Task: estimate the GGA-PBE result for L12 Pd3Fe (Pm-3m).
Answer: net magnetic moment 4.32 μB/formula unit